First-principles data

Task: estimate the r²SCAN+rVV10 result for KPS4Sr [#62].
Answer: heat capacity at constant volume (50 K) 54.6 J/(mol K), heat capacity at constant volume (100 K) 98.7 J/(mol K), heat capacity at constant volume (200 K) 137.9 J/(mol K), heat capacity at constant volume (298 K) 154.0 J/(mol K), heat capacity at constant volume (600 K) 168.7 J/(mol K) and heat capacity at constant volume (1000 K) 172.2 J/(mol K)